Calculated properties

r2SCAN+rVV10 with HSE06 band edges run on alpha-ZrI₂, O dopant on an I site (OI), site 2e, (x, y, z) = (0.95, 0.25, 0.65), μ limit with the lowest defect E_form (remark: further charges may be stable) finished: ΔH_f (E_F = E_VBM + E_g/2) = 1.17 eV
r2SCAN run on Ag₂F₃ (No. 15) finished: max. atomic-sphere spin moment m_s = 0.48 μB
r2SCAN run on ReNa₂F₆ (No. 136) finished: saturation magnetisation μ_0M_s = 0.28 T
r2SCAN run on beta-K2SO4-type Ba₂SiO₄ finished: electric field gradient V_zz at Si = 0.93 ×10²¹ V/m², Si quadrupolar asymmetry parameter η_Q = 0.68